Calculated properties

Ni10Zn8GeAs2 [P-3m1, trigonal] by DFT-r2SCAN → bulk modulus 75 GPa